Simulation summary

formula & space group & theory & result \\
\hline
BaYCuSe$_3$ & #63 & r2SCAN+SOC & spin-orbit split-off energy 0.21 eV; valence-band spin splitting Δ$_v$ 0.00 meV; linear spin-splitting coefficient for holes 0.00 eV Å; spin-orbit-induced spin splitting in the conduction band 0.00 meV; linear spin-splitting coefficient of the conduction band 0.00 eV Å \\
C17H12BrF5N2 & P1 & r2SCAN+SOC & spin-orbit split-off energy 0.40 eV; valence-band spin splitting Δ$_v$ 18 meV; linear spin-splitting coefficient for holes 0.09 eV Å; spin-orbit-induced spin splitting in the conduction band 1 meV \\